DFT results

arsenopyrite-type rhodium diantimonide(001) surface, d_slab = 6.0 Å by DFT (r2SCAN) → mean distance to the nearest neighbour 2.580 Å, distance between the film's outermost nuclei 3.627 Å, shortest distance between two atoms 2.549 Å
LiYBaSSe2 (Cmcm, No. 63), lattice parameters set to BaScLiSSe2 values by DFT (r2SCAN) → mean distance to the nearest neighbour 2.585 Å, mean distance from the Y site to its 6 nearest neighbours 2.778 Å
Co2YCaSi (Imm2, No. 44), lattice parameters set to CaYCo2Ga values by DFT (r2SCAN) → mean distance to the nearest neighbour 2.559 Å, mean distance from the Si site to its 4 nearest neighbours 2.338 Å
Bi2S3 (P21/m), on the lattice of Bi2Se3 by DFT (r2SCAN) → mean distance to the nearest neighbour 2.701 Å, mean distance from the S site to its first shell of neighbours 2.904 Å
Cr2Ti2C3(110) surface (C2/m, No. 12), d_slab = 11.3 Å by DFT (PBEsol) → mean distance to the nearest neighbour 1.957 Å, distance between the film's outermost nuclei 10.32 Å, shortest distance between two atoms 1.890 Å
PbSi4C (Imm2, No. 44), uniaxially strained by -3.6% along [010], zero transverse strain by DFT (r2SCAN) → mean distance to the nearest neighbour 2.185 Å
Zn4Cu2Y3(001) surface (C2/m, No. 12), d_slab = 15.1 Å by DFT (r2SCAN) → mean distance to the nearest neighbour 2.652 Å, distance between the film's outermost nuclei 13.04 Å, shortest distance between two atoms 2.462 Å
SnBr2 (stannous bromide) (C2/m, No. 12), lattice parameters set to SnCl2 values by r2SCAN+rVV10 → mean distance to the nearest neighbour 2.840 Å, mean distance from the Br site to its first shell of neighbours 2.898 Å
BN (boron nitride) (Fmm2, No. 42), applied [001]–[100] shear of +6.75% by r2SCAN+rVV10 → mean distance to the nearest neighbour 1.419 Å, shortest distance from N to its first shell of neighbours 1.419 Å, longest distance from N to its first shell of neighbours 1.470 Å
BiIn2Se (R-3m, No. 166), lattice parameters set to In2BiTe values by DFT (PBEsol) → mean distance to the nearest neighbour 3.055 Å, mean distance from the Se site to its 6 nearest neighbours 3.019 Å
Pb7SnS6Se2 (C2/m), -1.5% biaxial strain in the (100) plane, other dimensions held by hybrid DFT (HSE06) → mean distance to the nearest neighbour 2.940 Å, shortest distance from Se to its first shell of neighbours 3.013 Å, longest distance from Se to its first shell of neighbours 3.038 Å
NbMnNi2 (I4/mmm), spins 120° spiral by DFT (PBEsol) → mean distance to the nearest neighbour 2.548 Å
ZnCrTi2(110) surface (P4/mmm, No. 123), d_slab = 4.3 Å by DFT (r2SCAN) → mean distance to the nearest neighbour 2.442 Å, distance between the film's outermost nuclei 2.123 Å, shortest distance between two atoms 2.368 Å
PbFeMn2 (P4/mmm, No. 123) by DFT (PBEsol) → mean distance to the nearest neighbour 2.713 Å
RhMo2Ti2(110) surface (I4/mmm, No. 139), d_slab = 4.4 Å by DFT (r2SCAN) → mean distance to the nearest neighbour 2.497 Å, distance between the film's outermost nuclei 2.125 Å, shortest distance between two atoms 2.461 Å
Ag2SrSe2 (I4/mmm, No. 139), lattice parameters set to SrAg2Te2 values by hybrid DFT (HSE06) → mean distance to the nearest neighbour 3.022 Å, mean distance from the Se site to its 4 nearest neighbours 2.886 Å
Zn4AgAu5(110) surface (P4/mmm, No. 123), d_slab = 8.6 Å by DFT (r2SCAN) → mean distance to the nearest neighbour 2.658 Å, distance between the film's outermost nuclei 7.095 Å, shortest distance between two atoms 2.597 Å
MgSO4 (magnesium sulphate) (I4_1/amd, No. 141), (110) facet, d_slab = 7.0 Å by hybrid DFT (HSE06) → mean distance to the nearest neighbour 1.583 Å, distance between the film's outermost nuclei 6.427 Å, shortest distance between two atoms 1.465 Å
Ca3La6BC2Ga3 (C2/m, No. 12), lattice parameters set to Ca3La6BC2Sn3 values by DFT (r2SCAN) → mean distance to the nearest neighbour 2.722 Å, mean distance from the Ga site to its 12 nearest neighbours 3.678 Å
NbBi3O7 (C222_1, No. 20), +2.4% (010) biaxial strain, out-of-plane dimension fixed by DFT (r2SCAN) → mean distance to the nearest neighbour 2.141 Å, shortest distance from O to its first shell of neighbours 1.907 Å, longest distance from O to its first shell of neighbours 2.513 Å
Rb4SSe (P4/mmm), +1% biaxial strain in the (001) plane, other dimensions held by DFT (r2SCAN) → mean distance to the nearest neighbour 3.427 Å, shortest distance from Rb to its first shell of neighbours 3.417 Å, longest distance from Rb to its first shell of neighbours 4.068 Å
AlGa2BP4 (Amm2, No. 38), uniaxially strained by -4.5% along [010], zero transverse strain by DFT (r2SCAN) → mean distance to the nearest neighbour 2.145 Å, shortest distance from Ga to its first shell of neighbours 2.245 Å, longest distance from Ga to its first shell of neighbours 2.346 Å
CdPb3SSe3 (Imm2, No. 44), uniaxially strained by +2% along [100], zero transverse strain by r2SCAN+rVV10 → mean distance to the nearest neighbour 2.772 Å, shortest distance from S to its first shell of neighbours 2.680 Å, longest distance from S to its first shell of neighbours 2.950 Å
IrRu3 (Immm, No. 71), lattice parameters set to Fe3Ir values by DFT (r2SCAN) → mean distance to the nearest neighbour 2.533 Å, mean distance from the Ru site to its first shell of neighbours 2.675 Å